Calculated properties

Crystal	Symmetry	Method	Remark	Enthalpy of mixing ΔH<sub>mix</sub> from the R-3m end members CuAlO<sub>2</sub> and CuLaO<sub>2</sub> [meV per atom]
Cu<sub>3</sub>LaAl<sub>2</sub>O<sub>6</sub>	C2/m, no. 12	GGA-PBEsol	doubtful: the cell and its end members may not have kept one structure	130.0